PBEsol predicts that In<sub>3</sub>AlN<sub>3</sub>Sb (Cm, monoclinic) has a cell volume of 280.1 Å³ and a number of formula units Z of 2.
HSE06 predicts that ZrV<sub>5</sub>Ga<sub>2</sub>N<sub>2</sub> (Amm2, orthorhombic) has a unit cell volume of 247.8 Å³ and a number of formula units Z of 2.
r2SCAN predicts that LaScNiCu (Amm2, orthorhombic) has a unit cell volume of 164.0 Å³, a number of formula units Z of 2 and a volume per atom of 20.50 Å³.
r2SCAN predicts that LaSi<sub>2</sub>TaO<sub>8</sub> (I-4m2, tetragonal) has a volume of the unit cell (Z = 2) of 283.2 Å³.